First-principles data

According to DFT (r2SCAN), CrU₂Se₆ (P2₁/c, No. 14) has an electronic density of states at the Fermi level N(E_F) of 0.42 per eV per atom.